Calculated properties

compound & symmetry & system & theory & remark & E_form [eV per atom] \\
\hline
famatinite-type Ga3InP4 & - & - & SCAN & doubtful: it includes the strain energy of another functional's geometry & -0.4 \\
Mo2TiTa & P2/m & - & MACE-MPA-0 (machine-learned potential) & - & -0.1 \\
KSrBiF6 & P3 & - & HSE06 hybrid DFT & - & -3.1 \\
Na2Sr(OH)2S·6H2O & Pm & - & r2SCAN+rVV10 & - & -1.3 \\
Os5Re2B4 & R-3m & - & r2SCAN meta-GGA & - & -0.2 \\
AlGeS3 & P-31m & - & r2SCAN+D4 & - & -0.8 \\
LaNiSn & P-6m2 & - & r2SCAN meta-GGA & - & -0.6 \\
RuCaH3 & Pm-3m & - & r2SCAN meta-GGA & - & -0.5 \\
PdBa2Li7 & R3m & spin-unpolarized & r2SCAN meta-GGA & - & -0.1 \\
Sr2GeAs2 & P2_1/c & - & r2SCAN+rVV10 & - & -1.1 \\
BiNiCa & P6_3/mmc & - & r2SCAN+rVV10 & - & -0.5 \\
CoY4C2O & P6_3/mmc & spin-unpolarized & r2SCAN meta-GGA & - & -0.9 \\
RuNiLaBaO6 & F-43m & - & r2SCAN meta-GGA & - & -2.3 \\
Al2InNAs2 & I-4m2 & - & rSCAN & - & -0.5 \\
Nb3NaO8 & Cm & - & r2SCAN meta-GGA & - & -2.8 \\
Al3NP2 & P3m1 & - & SevenNet-0 (machine-learned potential) & - & -0.6 \\